First-principles data

TaW2MoP4(11-20) [P-6m2], 8.1 Å slab
functional: SevenNet-l3i5 (machine-learned potential)
surface formation energy: 2.06 J m⁻²